Simulation summary

LaRhSn2 (Cmcm)
functional: r2SCAN
density of states at the Fermi level with spin-orbit coupling: 0.45 per eV per atom